B2 ruthenium aluminide
functional: vdW-DF-cx
volume of the conventional unit cell (2 atoms): 26.86 Å³
volume per atom: 13.43 Å³